{"compound": "Ca2Rh3IrSi4", "space_group": "P-4m2", "method": "r²SCAN", "formation enthalpy [eV per atom]": -0.96}
{"compound": "NbCoGa intermetallic", "space_group": "P-62m", "method": "r²SCAN", "formation enthalpy [eV per atom]": -0.32}
{"compound": "C26H36Al2Cl6N2", "space_group": "P-1", "method": "r2SCAN+rVV10", "formation enthalpy [eV per atom]": -0.29}
{"compound": "Al1 At1 O6 Pb1", "space_group": "P312", "method": "r²SCAN", "formation enthalpy [eV per atom]": -1.27}
{"compound": "CuPtGaO4 (copper platinum gallium oxide)", "space_group": "Imma", "method": "r2SCAN+U", "formation enthalpy [eV per atom]": -1.21}
{"compound": "Ge1 Pd2 Si1", "space_group": "Pmc21", "method": "WC", "remark": "doubtful: it includes the strain energy of another functional's geometry", "formation enthalpy [eV per atom]": -0.54}
{"compound": "Zr6CoSe2", "space_group": "P-62m", "method": "optPBE-vdW", "formation enthalpy [eV per atom]": -0.72}
{"compound": "Sc4RhZn3 intermetallic", "space_group": "Pmmm", "method": "r²SCAN", "formation enthalpy [eV per atom]": -0.56}